{"formula": "monoclinic ordered Cd0.25Zn0.75Se0.125S0.125Te0.75", "sg": "Cm, No. 8", "xc": "GW (G0W0@HSE06)", "calculated VBM–CBM gap [eV]": 2.05}